Simulation summary

## SrMn3O4 [P2_1]
r2SCAN+U results
magnetic moment: 0.00 μB per formula unit

## CaMn3Ga4O12 [Im-3]
r2SCAN+U results
total magnetic moment: 11.0 μB/formula unit

## KCuIn2S4 [I-42m]
GGA-PBEsol results
net magnetic moment: 0.00 μB per formula unit

## TbBi2O4Br [P4/mmm]
GGA-PBE results
remark: 4f moments left out
magnetic moment per formula unit: 0.00 μB

## RbLiCl2 [Cmcm]
r2SCAN0 results
magnetic moment per formula unit: 0.00 μB

## Ba2PuO5 [C2/c]
r2SCAN+U results
net magnetic moment: 0.00 μB/formula unit

## InGaSb4 [R3m]
r2SCAN+rVV10 results
magnetic moment: 0.00 μB per formula unit

## La3Co4Ge4 [I4/mmm]
r²SCAN results
magnetic moment: 0.00 μB per formula unit